Computed values

Formula, Symmetry, Theory, Result
rhombohedral Al3Ag6Ca2, R-3c, r2SCAN, interband ε2 (0.5 eV) 69; interband ε2 (0.75 eV) 58; interband ε2 (1 eV) 54; interband ε2 (1.25 eV) 40; interband ε2 (1.5 eV) 27; interband ε2 (2 eV) 16
PrOs2, P63/mmc, r2SCAN, interband ε2 (3 eV) 21; interband ε2 (5 eV) 9.9
MnRh5Ga4, P4/mmm, r2SCAN, interband ε2 (0.5 eV) 27; interband ε2 (0.75 eV) 26; interband ε2 (1 eV) 27; interband ε2 (1.25 eV) 24; interband ε2 (1.5 eV) 21; interband ε2 (2 eV) 20
tetragonal Pd5SbP, P4/mmm, r2SCAN, interband ε2 (0.5 eV) 53; interband ε2 (0.75 eV) 28; interband ε2 (1 eV) 23; interband ε2 (1.25 eV) 19; interband ε2 (1.5 eV) 19; interband ε2 (2 eV) 19
tetragonal Ni4Y3B4N3, I4/mmm, r2SCAN, interband ε2 (3 eV) 9.1; interband ε2 (5 eV) 5.2
hexagonal Rh6SrSiAs3, P-6m2, r2SCAN, interband ε2 (0.5 eV) 45; interband ε2 (0.75 eV) 33; interband ε2 (1 eV) 21; interband ε2 (1.25 eV) 21; interband ε2 (1.5 eV) 25; interband ε2 (2 eV) 21
cubic SnNb6Te, Pm-3, r2SCAN, interband ε2 (3 eV) 22; interband ε2 (5 eV) 8.8
hexagonal Pd2La2SbAs, P-6m2, r2SCAN, interband ε2 (0.5 eV) 1.6; interband ε2 (0.75 eV) 1.9; interband ε2 (1 eV) 2.6; interband ε2 (1.25 eV) 12; interband ε2 (1.5 eV) 29; interband ε2 (2 eV) 18
tetragonal Zn2Ni3V, P4/mmm, r2SCAN, interband ε2 (3 eV) 15; interband ε2 (5 eV) 7.7
hexagonal VTaP, P-62m, r2SCAN, interband ε2 (0.5 eV) 77; interband ε2 (0.75 eV) 51; interband ε2 (1 eV) 37; interband ε2 (1.25 eV) 30; interband ε2 (1.5 eV) 36; interband ε2 (2 eV) 36
Hf3Al2, P42/mnm, r2SCAN, interband ε2 (3 eV) 12; interband ε2 (5 eV) 8.3
tetragonal AuMgLaSi2, I-4m2, r2SCAN, interband ε2 (3 eV) 17; interband ε2 (5 eV) 7.9